compound & space group & case & functional & result \\
\hline
Bi$_{6}$Au$_{2}$PtRh & P2$_{1}$/c, #14 & - & r2SCAN+rVV10 & per-atom electron population of the occupied Rh(4d) states 8.5; DOS-weighted average of E − E$_{F}$ over occupied Rh 4d states -2.35 eV; per-atom electron population of the occupied Pt(5d) states 9.0; DOS-weighted average of E − E$_{F}$ over occupied Pt 5d states -3.51 eV; per-atom electron population of the occupied Au(5d) states 9.6; DOS-weighted average of E − E$_{F}$ over occupied Au 5d states -4.83 eV \\
SnCdCs$_{2}$Se$_{4}$ & I-42m, #121 & - & r2SCAN+rVV10 & shear modulus 13 GPa; E 32 GPa \\
NbSr$_{2}$N$_{3}$ & C2/c, #15 & - & r²SCAN & conduction-band effective mass at 14° from [10−1] 0.34 m0; m$_{e}$* along b 0.75 m0; conduction-band effective mass at 22° from [101] 0.77 m0 \\
CuTe2Se2 & C2/c & - & r2SCAN+rVV10 & unscreened Drude ħω_p 3.31 eV; minimum unscreened plasma energy over polarizations 2.00 eV; lowest volume plasmon energy E$_{p}$ 18.24 eV; α$_{s}$ (opaque sample) 50 %; spectral width of the hyperbolic regime 0.00 eV \\
NaErTi2O6 & Pmn21 & - & r2SCAN, static, by perturbation theory & static SHG d$_{max}$ (parallel polarizations) 21.17 pm/V; powder average of the second-order non-linear coefficient d at zero frequency 9.13 pm/V \\
Cs$_{2}$NaCmCl$_{6}$ & Fm-3m, #225 & - & r2SCAN+rVV10 & normalized first moment of the occupied Cl 3p projected density of states about the VBM -1.49 eV \\
Pt$_{2}$IrRh$_{4}$Ni$_{2}$ & C2/m, #12 & - & r2SCAN with spin–orbit coupling & magneto-crystalline anisotropy energy density K$_{MCA}$ 1.61 MJ/m³; magnetocrystalline energy 0.21 meV per magnetic atom; magnetocrystalline anisotropy field μ₀H_A 9.2 T; κ (magnetic hardness) 3.23; theoretical (BH)_max 39 kJ/m³; spin-only magnetisation 0.44 T \\
AgSrBa & Pbca, #61 & - & r²SCAN & principal EFG component V$_{zz}$ at the Ba site 4.11 ×10²¹ V/m²; asymmetry parameter of the electric field gradient at Ba 0.86; Ba NQCC (absolute value) 23.5 MHz; position of the highest-frequency peak in the barium NQR spectrum 13.1 MHz; principal EFG component V$_{zz}$ at the Sr site 2.23 ×10²¹ V/m²; asymmetry parameter of the electric field gradient at Sr 0.51 \\
BiLiGe$_{3}$Te$_{5}$ & R3m, #160 & - & r2SCAN+rVV10 & ab-plane hole mass 0.35 m0; hole effective mass along [001] 0.56 m0 \\
Cu$_{2}$PtCa & R3m, #160 & - & r²SCAN & E$_{form}$ -0.39 eV/atom \\
LuTa3O9 & P21/m & - & r²SCAN & shear modulus 92 GPa; E 231 GPa \\
AuAgTi$_{2}$ & P4mm, #99 & - & r²SCAN & magnetic moment 0.00 μ_B/atom \\
BN & F-43m & Si on B's site next to interstitial H & PBE0 & (2+/0) thermodynamic transition level above the valence band edge 2.86 eV \\
TiNiAgAl & F-43m & - & LDA & E$_{form}$ -0.25 eV/atom \\
rhombohedral CsTlI2 & R3m, No. 160 & - & r²SCAN & total (electronic + ionic) dielectric constant 9.4 \\
AuSc$_{5}$Sb$_{2}$ & Pbam, #55 & - & r²SCAN & mean net atomic charge of Sc from Bader analysis 1.40 e; mean net atomic charge of Au from Bader analysis -2.69 e; mean net atomic charge of Sb from Bader analysis -2.15 e \\